Simulation summary

HSE06 with spin–orbit coupling gives electrons in BaBPO5 [P3221] a S at carrier concentration 1e+18 cm⁻³ and T = 300 K of -400 μV/K, a S at carrier concentration 1e+19 cm⁻³ and T = 300 K of -210 μV/K and a S at carrier concentration 1e+20 cm⁻³ and T = 300 K of -67 μV/K.

r2SCAN predicts that a N substitutional on O (N_O) (6-fold site) in Nb2LaRb2O7Cl [P4/mmm, no. 123] (7.14% N doping) has a lattice constant a of 3.886 angstrom, a c lattice constant of 15.15 angstrom, an average of the 2 shortest interatomic distances from the doping site of 2.331 angstrom and an atomic volume change ΔΩ/Ω0 of 0.503 %.

r²SCAN+rVV10 predicts that MgO2H2 (0001) covered by K (110) has a closest atomic contact across the interface of 2.58 angstrom and an interface dipole potential of 2.00 eV.

r2SCAN predicts that Fe3Ca2B5 [C2, no. 5] has a magnetic moment per atom of 0.0 μB/atom.

r²SCAN+rVV10 with HSE06 band edges predicts that TaSb2 (20-1)/PbClF (001) (remark: this method failed a lab check: a barrier's change between two metals on one substrate) has a ΦBn of 1.02 eV and a ΦBp of 3.27 eV.

r2SCAN predicts that NaGaSe2O8 [C2/m, no. 12] has an E_hull of 0.0 meV/atom, a cohesive energy Ec of 3.83 eV atom⁻¹ and a density of 4.04 g/cm3.

Boltzmann equation in PET-MAD, on a structure that the potential relaxed and DFT didn't gives ZrGaMgP3O12 [R3c, no. 161] (temperature: 300) a relative coherence contribution to the lattice thermal conductivity at 300 K (BTE, machine-learned potential) of 44.56 %, a fractional four-phonon scattering rate Γ4/Γ_tot of heat-carrying phonons at 300 K from the Boltzmann transport equation (BTE) using an ML interatomic potential of 12.7 %, a cutoff MFP giving half of the total lattice thermal conductivity at 300 K by the BTE with a machine-learned force field of 4.8 nm, a κ_lat (a axis, 300 K, MLIP-BTE) of 1.54 W/(m K), a b-axis lattice thermal conductivity at 300 K (machine-learned interatomic potential, phonon BTE) of 1.54 W/(m K) and a MLIP-based BTE lattice thermal conductivity along c at 300 K of 1.45 W/(m K).

r²SCAN+U gives Mo3MnK4O12 [P-1, no. 2] an elastic constant C24 of 6.6 GPa, an elastic constant C25 of -0.5 GPa, an elastic constant C26 of 7.8 GPa, an elastic constant C34 of 0.4 GPa, an elastic constant C35 of 6.1 GPa and an elastic constant C36 of 3.2 GPa.